{"compound": "amorphous germanium-silicon-arsenic-tellurium (27 at.% Ge, 17 at.% Si, 13 at.% As and 43 at.% Te)", "method": "a learned potential", "density [g/cm³]": 4.769, "number density [atoms/nm³]": 32.273, "mean coordination": 3.048}
{"compound": "Pt2IrO6", "space_group": "C2/m", "method": "HSE06", "sizes of the largest moments within atomic spheres (Ir) [μB]": 0.50}
{"compound": "ordered Sr0.5Ca0.5Te0.5Se0.5", "space_group": "#160", "method": "r2SCAN + spin-orbit coupling", "undoped carriers of each sign (900 K) [per cm³]": 8.7e+14}
{"compound": "Si4GeSn3", "space_group": "P-43m", "method": "r²SCAN", "volume [Å³ per atom]": 26}
{"compound": "Ba2PbB6O12", "space_group": "#167", "method": "r²SCAN", "energy above hull [meV/atom]": 9, "cohesive energy [eV/atom]": 6.40, "density [g/cm³]": 4.36, "formation energy with spin-orbit coupling [eV/atom]": -2.668}
{"compound": "CuGaTeS", "space_group": "#9", "system": "conduction-band electrons", "method": "r2SCAN + spin-orbit coupling", "Seebeck coefficient at 600 K (doping 1e+18 per cm³) [μV/K]": -340, "Seebeck coefficient at 600 K (doping 1e+19 per cm³) [μV/K]": -168, "Seebeck coefficient at 600 K (doping 1e+20 per cm³) [μV/K]": -108}
{"compound": "RbAgTe", "space_group": "#51", "method": "r2SCAN+rVV10", "energy above hull [meV/atom]": 66, "cohesive energy [eV/atom]": 2.85, "density [g/cm³]": 4.92, "formation energy with spin-orbit coupling [eV/atom]": -0.675}
{"compound": "RbNa2ScBr6", "space_group": "#146", "method": "r2SCAN+rVV10", "electron density of states mass [m_e]": 16, "effective density of conduction states at 300 K [per cm³]": 1.7e+21, "distance to the next conduction band [eV]": 0.01, "hole mass [m_e]": 10, "hole density of states mass [m_e]": 19, "effective density of valence states at 300 K [per cm³]": 2.1e+21}
{"compound": "Fm-3m Au(111) on P2/c Lu2WO6(100)", "method": "r2SCAN+rVV10", "shortest distance across [Å]": 2.31, "interface dipole [eV]": 0.525}
{"compound": "Sr4AlNbO8", "space_group": "#14", "system": "(001)-oriented surface, top layer AlO, then O, from the bulk band edges", "method": "r²SCAN", "surface electron affinity [eV]": 1.3}
{"compound": "CaMgAuAl", "space_group": "#38", "method": "r²SCAN", "mean Bader charge (Ca) [e]": 1.36, "mean Bader charge (Mg) [e]": 1.33, "mean Bader charge (Au) [e]": -3.15, "mean Bader charge (Al) [e]": 0.47}
{"compound": "Ta7GeCo4", "space_group": "Cm", "system": "middle pair", "method": "HSE06", "remark": "doubtful: it includes the strain energy of another functional's geometry", "interaction energy of the pair (negative for attraction) [eV]": -0.188}
{"compound": "phosphammite ((NH4)2HPO4)", "method": "HSE06", "calculated least direct gap [eV]": 6.85, "calculated band gap with spin-orbit coupling [eV]": 6.85}
{"compound": "Dy2FeGa6", "space_group": "Fm-3m", "method": "r²SCAN", "remark": "the crystal is unstable", "energy given off on taking up solid Mg [eV per Mg atom]": 0.56}
{"compound": "Th3As4", "space_group": "I-43d", "method": "HSE06", "electronic permittivity": 19.5, "refractive index": 4.41, "birefringence": 0.000, "reflectance below the gap": 0.397, "electronic polarisability [Å³ per formula unit]": 35.8}
{"compound": "Mo2NiRh", "space_group": "#59", "method": "r²SCAN", "quadrupole coupling size (Ni) [MHz]": 3.58, "highest NQR line (Ni) [MHz]": 1.80, "field gradient Vzz (Rh) [×10²¹ V/m²]": 2.32, "field gradient's asymmetry (Rh)": 0.00}